Calculations on amorphous SiO2 on In0.25Al0.75N(0001) with r²SCAN with dielectric-dependent hybrid r²SCAN band edges (remark: a learned potential made the glass; this method missed its lab check) yield a VBM of In₀.₂₅Al₀.₇₅N relative to SiO₂ of 1.79 eV and an IPE barrier Φe of 7.88 eV.
Calculations on a RhTe₂ contact to 1L BiOCl with r²SCAN+rVV10 with HSE06 band edges (remark: this method failed a lab check: a barrier's change between two contacts, against spectra) yield a p-type SBH of 3.08 eV.
Calculations on amorphous B0.9Ti0.1O1.55 on GaN with r²SCAN with hybrid band edges (remark: a learned potential made the glass) yield a VBM of GaN relative to B₀.₉Ti₀.₁O₁.₅₅ of 2.573 eV.
With r²SCAN with HSE06 band edges, we obtain for V3Be on amorphous HfO2 (remark: a learned potential made the glass; doubtful) a p-type SBH of 4.059 eV.
With r²SCAN with HSE06 band edges, we obtain for largely disordered RuZr/HfO₂, interfacial oxygen 7 nm⁻² (remark: a learned potential made the glass; doubtful) a p-type SBH of 4.281 eV.
Calculations on crystalline Pt3Ti on amorphous ZrO2 with 7 O/nm² between them with r²SCAN with HSE06 band edges (remark: a learned potential made the glass; doubtful) yield a p-type SBH of 2.564 eV.
Calculations on monolayer PbI2 on NbC(100) with r²SCAN+rVV10 with HSE06 band edges (remark: this method failed a lab check: a barrier's change between two contacts, against spectra) yield a p-type SBH of 3.04 eV.
With r²SCAN with HSE06 band edges, we obtain for Sc₃Si/ZrO₂ (remark: a learned potential made the glass; doubtful) a p-type SBH of 4.333 eV.
Calculations on largely disordered PdZr/ZrO₂, interfacial oxygen 2 nm⁻² with r²SCAN with HSE06 band edges (remark: a learned potential made the glass; doubtful) yield a p-type SBH of 4.155 eV.
With r²SCAN+rVV10 with HSE06 band edges, we obtain for a Bi (0001) contact to 1L BiOCl (remark: this method failed a lab check: a barrier's change between two contacts, against spectra) a p-type SBH of 3.699 eV.
With r²SCAN with hybrid band edges, we obtain for the 4H-SiC–La₀.₅Ta₀.₅O₁.₂₂N₀.₅₂ interface (remark: a learned potential made the glass) a VBM of 4H-SiC relative to La₀.₅Ta₀.₅O₁.₂₂N₀.₅₂ of 1.025 eV.
With r²SCAN with HSE06 band edges, we obtain for Ru₃Lu/HfO₂ (remark: a learned potential made the glass; doubtful) a p-type SBH of 4.06 eV.